Computed values

HSE12s gives tetragonal IrRuW2 (I4/mmm) a volume of the conventional unit cell of 116.4 Å³ and a number of formula units Z of 2. r2SCAN predicts that trigonal CsPt2Sn2 (P-3m1) has a volume of the conventional unit cell (Z = 1) of 150.6 Å³. GFN1-xTB (tight binding) gives tetragonal As2Ga4PSb (P-42m) a volume of the conventional unit cell of 198.6 Å³ and a number of formula units Z of 1. LDA gives hexagonal LiP4Ru6 (P-6m2) a volume of the conventional unit cell of 144.0 Å³ and a number of formula units Z of 1. HSE06 predicts that monoclinic Ga12P10SSe2 (P21) has a volume of the conventional unit cell of 1060 Å³ and a number of formula units Z of 2. r2SCAN gives orthorhombic AsLa5Ni2 (P212121) a volume of the conventional unit cell (32 atoms) of 875.2 Å³. r2SCAN predicts that tetragonal CoCrIrPdPtZn3 (P4mm) has a volume of the conventional unit cell (Z = 10) of 1082 Å³ and a volume per atom of 13.53 Å³. vdW-DF-cx predicts that cubic SrF2 (Fm-3m) has a volume of the conventional unit cell (Z = 4) of 194.4 Å³. MACE-MPA-0 (machine-learned potential) gives orthorhombic Ir4La2Nb3Ta (C222) a volume of the conventional unit cell of 427.7 Å³, a number of formula units Z of 2 and a volume per atom of 21.39 Å³. r2SCAN+rVV10 predicts that Ga2HfCl6 (P-31m) has a volume of the conventional unit cell (9 atoms) of 260.1 Å³. PET-MAD-S 1.6 (machine-learned potential) gives orthorhombic BaCaF6Sr (Imm2) a volume of the conventional unit cell (18 atoms) of 295.2 Å³. MACE-MPA-0 (machine-learned potential) predicts that monoclinic AgMo (P21/m) has a volume of the conventional unit cell of 67.50 Å³, a number of atoms in the cell of 4 and a volume per atom of 16.88 Å³. r2SCAN+rVV10 gives tetragonal HfSe (I41md) a volume of the conventional unit cell (Z = 4) of 153.3 Å³ and a volume per atom of 19.16 Å³. SevenNet-l3i5 (machine-learned potential) predicts that orthorhombic O8Ti3W (C222) has a volume of the conventional unit cell (24 atoms) of 297.2 Å³ and a volume per atom of 12.38 Å³. r2SCAN gives trigonal AlAs3GaIn (P3m1) a volume of the conventional unit cell of 147.9 Å³ and a number of formula units Z of 1. r2SCAN+rVV10 predicts that tetragonal CdPbSe2 (P4/nmm) has a volume of the conventional unit cell of 207.8 Å³, a number of atoms in the cell of 8 and a volume per atom of 25.97 Å³.